Cr4Sb2P3 [Pmn21] / r2SCAN+rVV10 (remark: the magnetic order is undecided) / total spin moment: 2.98 μB/formula unit
Fe3Ni3Sb4 [P2/m] / r2SCAN+rVV10 (remark: the magnetic order is undecided) / total spin moment: 7.82 μB/formula unit
ThCo2Si2 [I4/mmm] / DFT (PBEsol) / total spin moment: 0.92 μB/formula unit
Sr2LaY2Se4I2 [I4mm] / r2SCAN+rVV10 (remark: the magnetic order is undecided) / total spin moment: 0.32 μB/formula unit
1T-vanadium ditelluride / PW91 (remark: other calculations of this phase find no net moment) / total spin moment: 0.63 μB/formula unit
TaNb4S4 [R3m] / DFT (r2SCAN) / total spin moment: 0.00 μB/formula unit
Ca2ScSbO6 [C2/m] / r2SCANh / total spin moment: 0.00 μB/formula unit
Fe5Zn [Cmmm] / DFT (r2SCAN) / total spin moment: 12.60 μB/formula unit
ZnInGaO4 [P2/m] / r2SCAN+rVV10 / total spin moment: 0.00 μB/formula unit
VSbO5 [P4_12_12] / DFT (r2SCAN) / total spin moment: 0.00 μB/formula unit
GeTiTe3 [R-3] / DFT-LDA / total spin moment: 0.00 μB/formula unit
Ti2RuFe2IrGa2 [P-4m2] / DFT (r2SCAN) / total spin moment: 0.75 μB/formula unit
ZrTa4N6 [P6_322] / DFT (r2SCAN) / total spin moment: 0.00 μB/formula unit
VSe [P63/mmc] / DFT (PBEsol) (remark: not the ground state) / total spin moment: 2.03 μB/formula unit
FeNiGe [P6_3/mmc] / PW91 (remark: not the ground state) / total spin moment: 2.10 μB/formula unit
VS2 (vanadium disulfide) [Pa-3] / DFT-LDA (remark: another spin order may be lower) / total spin moment: 2.88 μB/formula unit
Ru2CuSn [Pma2] / DFT (r2SCAN) (remark: the magnetic order is undecided) / total spin moment: 0.03 μB/formula unit
orthorhombic heptachromium tricarbide / MS2 (remark: in its own antiferromagnetic order) / total spin moment: 0.00 μB/formula unit
Ca3Al3N5 [P-1] / r2SCAN+rVV10 / total spin moment: 0.00 μB/formula unit
Ni4ZnO5 [C2/m] / DFT (r2SCAN) (remark: not the ground state) / total spin moment: 8.0 μB/formula unit
copper molybdate-III / r2SCAN+U / total spin moment: 0.00 μB/formula unit
NbRhBi [F-43m] / DFT (PBEsol) (remark: another spin order may be lower) / total spin moment: 0.85 μB/formula unit
LaNb(PO4)2(SO4) [Cc] / r2SCAN+rVV10 / total spin moment: 0.00 μB/formula unit
RbKPd2F6 [Pmn2_1] / DFT (r2SCAN) / total spin moment: 0.00 μB/formula unit